Calculated properties

We ran r2SCAN+rVV10 on Ba3As4 in No. 43 and found that its magnetic moment is 0.00 μB per formula unit.
When MgMn2S4 in No. 227 is calculated with DFT-LDA (remark: another spin order may be lower), the total spin moment is 4.00 μB/formula unit.
When Dy(OH)2Cl in P21/m is calculated with rev-vdW-DF2 (remark: 4f moments left out), the total magnetic moment is 0.00 μB/formula unit.
When W2ReB in No. 62 is calculated with r2SCAN meta-GGA, the net magnetic moment is 0.00 μB per formula unit.
We ran r2SCAN meta-GGA on Pd3Pb in No. 221 and found that its total spin moment is 0.00 μB per formula unit.
When Al2Sn3F12 in R3c is calculated with r2SCAN meta-GGA, the net magnetic moment is 0.00 μB/formula unit.
We ran r2SCAN+rVV10 on Sn3Ge4Si in No. 121 and found that its total spin moment per formula unit is 0.00 μB.
We ran r2SCAN meta-GGA on vanadyl arsenate (VO(AsO4)) in No. 85 and found that its total magnetic moment per formula unit is 0.00 μB.
When CaNi4Al2 in No. 136 is calculated with GGA-PBE, the total magnetic moment is 0.00 μB/formula unit.
We ran DFT-LDA on IrNi4 in I4/mmm and found that its total magnetic moment per formula unit is 1.38 μB.
When Ni4Be3Si in No. 229 is calculated with r2SCAN meta-GGA, the total magnetization per formula unit is 0.00 Bohr magnetons.
When Ruddlesden–Popper Sr2FeO3F is calculated with r2SCAN+U, the net moment per formula unit is 0.00 μB.
When Gd3Ni3AlGa2 in Amm2 is calculated with r2SCAN meta-GGA (remark: another spin order may be lower), the total spin moment per formula unit is 22.16 μB.
We ran GGA-PBE on sodium tetrahydridoborate (NaBH4) in No. 186 and found that its magnetic moment is 0.00 μB per formula unit.
We ran r2SCAN meta-GGA on Rh4InAs3 in No. 44 and found that its magnetic moment per formula unit is 0.00 μB.
When Ca3YSb3 in No. 161 is calculated with r2SCAN+rVV10, the total spin moment per formula unit is 0.00 μB.